DFT results

Task: estimate the r2SCAN+U result for RbFe2F7 [#26].
Answer: unit-cell volume (Z = 2) 289.6 Å³

Q: What does BLYP give for dolomite calcium magnesium carbonate?
A: The conventional cell volume (hexagonal axes, Z = 3) is 338.1 Å³.